Computed values

Crystal & Space group & Theory & Remark & Total magnetic moment [μB per formula unit] \\
\hline
BaB2S4 & Cc & r²SCAN+rVV10 & - & 0.00 \\
cubic Cs6EuTe4 & P-43m & PBE & - & 7.00 \\
rhombohedral Ba6Re2N6O & R-3 & MS-PBEl & - & 0.00 \\
cubic neptunium monosulfide & Fm-3m & HSE06 & doubtful: the cells may be in different spin or electronic states, so their differences needn't come from the stated change; another spin order may be lower & 4.01 \\